At the MACE-MPA-0 (machine-learned potential) level, HfTiSrBaO6 (I-4, tetragonal) shows a unit cell volume of 271.4 Å³, a number of atoms in the cell of 20 and a volume per atom of 13.57 Å³.

At the DFT (r2SCAN) level, TiLi4S4 (I-42m, tetragonal) shows a volume of the conventional unit cell (18 atoms) of 369.4 Å³ and a volume per atom of 20.52 Å³.

According to r²SCAN+U, Mo8PdCo7Sr16O48 (P1, triclinic) has a unit-cell volume of 994.4 Å³, a number of atoms in the cell of 80 and a volume per atom of 12.43 Å³.

According to MACE-MPA-0 (machine-learned potential), NbHfCdC (P2/m, monoclinic) has a unit-cell volume (Z = 2) of 136.1 Å³ and a volume per atom of 17.02 Å³.

At the DFT (r2SCAN) level, Pt5PdCo2 (I4/mmm, tetragonal) shows a conventional cell volume of 231.1 Å³ and a number of atoms in the cell of 16.

According to PBE+D3, Bi4PO4Cl (C2/m, monoclinic) has a unit cell volume of 388.3 Å³ and a number of atoms in the cell of 20.

At the r²SCAN+SOC level, AlV3Nb2 (R-3m, rhombohedral) shows a unit cell volume (hexagonal axes, 18 atoms) of 273.7 Å³.

According to PET-OMat-S (machine-learned potential), InGa3AsBi3 (Amm2, orthorhombic) has a unit cell volume (Z = 2) of 522.3 Å³ and a volume per atom of 32.65 Å³.